First-principles data

PET-OMAD-S (machine-learned potential) gives BaAuZn (Cmcm) a shear modulus (Hill average) of 14.68 GPa, a Young's modulus (Hill average) of 39.66 GPa, a highest zone-centre vibration of the computed cell of 158.4 cm⁻¹, a Poisson's ratio (Hill average) of 0.351, a longitudinal speed of sound in a polycrystal of 2.793 km/s and a transverse speed of sound in a polycrystal of 1.339 km/s.
PET-OMat-S (machine-learned potential) predicts that LaB6 (Pm-3m) has a shear modulus (Hill average) of 121.7 GPa, a Young's modulus (Hill average) of 295.4 GPa, an elastic constant C11 of 459.1 GPa, an elastic constant C12 of 28.50 GPa, an elastic constant C44 of 81.47 GPa and a Poisson's ratio (Hill average) of 0.214. Experiment gives it a Young's modulus of 479 GPa (CaB6 type), a C11 of 453 GPa, a C12 of 18 GPa (single crystal, 200 K, ultrasonic), a C44 of 84 GPa (single crystal, 200 K, ultrasonic) and a Poisson's ratio of 0.2.
PET-OMat-S (machine-learned potential) gives AgAl2B6 (P6/mmm) a shear modulus (Hill average) of 65.20 GPa, a Young's modulus (Hill average) of 176.5 GPa, an elastic constant C11 of 472.3 GPa, an elastic constant C12 of 145.3 GPa, an elastic constant C13 of 56.96 GPa and an elastic constant C33 of 376.6 GPa.
PET-MAD-S 1.6 (machine-learned potential) predicts that V3Si2 (P4/mbm) has a shear modulus (Hill average) of 117.6 GPa, a Young's modulus (Hill average) of 288.8 GPa, an elastic constant C11 of 329.3 GPa, an elastic constant C12 of 136.4 GPa, an elastic constant C13 of 96.57 GPa and an elastic constant C33 of 285.3 GPa.